Calculated properties

| formula | space group | system | method | remark | result | experiment |
|---|---|---|---|---|---|---|
| TiAgAl3 | P3m1 | - | r2SCAN+rVV10 | - | reflectance at 589 nm 42.19 %; refractive index at 589 nm 2.729; extinction coefficient at 589 nm 2.231; refractive index at 193 nm 0.877; extinction coefficient at 193 nm 2.314 | - |
| V3B2 | P4/mbm | -0.8% biaxial strain in the (001) plane | GGA-PBEsol | doubtful: two programs disagree under PBEsol | reflectance at 589 nm 48.42 %; extinction coefficient at 589 nm 2.613; extinction coefficient at 193 nm 2.517 | - |
| SnMgO<sub>3</sub> | P4/mbm | - | HSE06+BSE | - | reflectance at 589 nm 12.20 %; refractive index at 589 nm 2.073 | - |
| C49 ZrSi<sub>2</sub> | - | uniaxially strained by +2.25% along [100] | TPSS | - | reflectance at 589 nm 54.65 %; refractive index at 589 nm 4.378; extinction coefficient at 589 nm 3.113; refractive index at 193 nm 1.462; extinction coefficient at 193 nm 2.973 | unstrained ZrSi2 (Cmcm): refractive index = 3.544 |
| AuCoRu<sub>6</sub> | Pm-3 | cell parameters taken from Ru<sub>6</sub>CoCu | r²SCAN | - | reflectance at 589 nm 71.02 %; refractive index at 589 nm 2.718; extinction coefficient at 589 nm 4.868; refractive index at 193 nm 0.808; extinction coefficient at 193 nm 2.331 | - |
| BaLuCuNiO5 | P4mm | - | MVS | - | reflectance at 589 nm 46.67 %; refractive index at 589 nm 1.329; extinction coefficient at 589 nm 2.132; refractive index at 193 nm 1.952; extinction coefficient at 193 nm 0.497 | - |
| Ba3In2O6 | I4/mmm | -0.8% biaxial strain in the (001) plane | SCAN0 | doubtful | reflectance at 589 nm 10.16 % | - |
| Sr<sub>2</sub>SiGeO<sub>6</sub> | P4/mmm | 1/1 superlattice | DFT-LDA | - | reflectance at 589 nm 13.93 %; refractive index at 589 nm 2.191; extinction coefficient at 589 nm 0.019; refractive index at 193 nm 2.446; extinction coefficient at 193 nm 0.127 | - |
| WZr<sub>2</sub>Si<sub>2</sub> | P4/mbm | +2.4% (001) biaxial strain, out-of-plane dimension fixed | r²SCAN | - | reflectance at 589 nm 50.86 %; refractive index at 589 nm 3.510; extinction coefficient at 589 nm 2.869; refractive index at 193 nm 2.286; extinction coefficient at 193 nm 2.480 | - |
| AlRhLi<sub>2</sub> | F-43m | - | r²SCAN | - | reflectance at 589 nm 68.58 %; refractive index at 589 nm 1.746 | - |
| AlAu<sub>3</sub> | Immm | - | r²SCAN | - | reflectance at 589 nm 67.10 %; refractive index at 589 nm 2.077; extinction coefficient at 589 nm 3.972; extinction coefficient at 193 nm 1.594 | - |
| NiCoB<sub>2</sub> | Amm2 | - | GGA-PBEsol | - | reflectance at 589 nm 55.30 %; refractive index at 589 nm 3.450; extinction coefficient at 589 nm 3.327; refractive index at 193 nm 2.035; extinction coefficient at 193 nm 1.772 | - |
| Au<sub>4</sub>CdAl<sub>3</sub>Ba<sub>3</sub> | Cm | - | GGA-PBEsol | - | reflectance at 589 nm 54.39 %; refractive index at 589 nm 2.597; extinction coefficient at 589 nm 3.137; refractive index at 193 nm 0.870; extinction coefficient at 193 nm 1.488 | - |
| Ga<sub>3</sub>AlCu<sub>8</sub>Y<sub>2</sub> | P-4m2 | - | GGA-PBEsol | - | reflectance at 589 nm 55.38 %; refractive index at 589 nm 3.445; refractive index at 193 nm 1.178; extinction coefficient at 193 nm 1.957 | - |
| Y<sub>4</sub>PSe<sub>2</sub>Te | P2/m | - | GGA-PBEsol | - | reflectance at 589 nm 26.35 %; refractive index at 589 nm 1.926; extinction coefficient at 589 nm 1.378; refractive index at 193 nm 1.831; extinction coefficient at 193 nm 2.123 | - |
| Se<sub>2</sub>Te | C2 | - | r2SCAN+rVV10 | - | reflectance at 589 nm 48.81 %; refractive index at 589 nm 4.921; extinction coefficient at 589 nm 1.841; refractive index at 193 nm 1.560; extinction coefficient at 193 nm 1.324 | - |